DFT results

Ibam Ti6Ge5(010) on P42/mbc SeO2(100) by r2SCAN+rVV10 with HSE06 band edges (remark: this method failed a lab check: a barrier's change between two metals on one substrate) => electron barrier 2.55 eV, hole barrier 2.47 eV
Zn2As2O7 [C2/c, No. 15] by r2SCAN meta-GGA => gap slope with pressure 25.4 meV/GPa, computed gap slope with log volume -2.06 eV, computed least direct gap slope with log volume -2.86 eV, hydrostatic bulk modulus 81.4 GPa